Task: estimate the r²SCAN+rVV10 result for potassium manganese oxide (KMnO2) (Cmcm, no. 63).
Answer: calculated least direct gap 2.49 eV

Task: estimate the hybrid DFT (HSE06) result for calcium gallium phosphide (CaGa2P2) (P63/mmc, no. 194).
Answer: calculated least direct gap 1.58 eV

Q: What does DFT (r2SCAN) give for thallium yttrium oxide (TlYO2) (R-3m, no. 166)?
A: The calculated least direct gap is 1.95 eV.

Task: estimate the hybrid DFT (HSE06) result for sodium cadmium oxide (Na2CdO2) (Cc, no. 9).
Answer: calculated least direct gap 2.16 eV